Computed values

r2SCAN and r2SCAN+rVV10 predicts that Mo3Se2S4 (P3m1) (remark: signs depend on the cell's orientation) has a linear electrooptic coefficient r33 (electronic only) of 1.17 pm/V, a linear electrooptic coefficient r51 (electronic only) of -0.18 pm/V, a linear electrooptic coefficient r13 (electronic only) of -0.07 pm/V and a linear electrooptic coefficient r22 (electronic only) of -0.04 pm/V.